At the r2SCAN meta-GGA level, an orthorhombic dichromium boride(0 1 0) slab (space group Fddd) (top layer Cr, then Cr2B2) shows a surface energy γ of 3.1 J/m².
According to HSE06 hybrid DFT, K2CdNpO6 (space group Fm-3m) has a calculated E_g of 0.0 eV.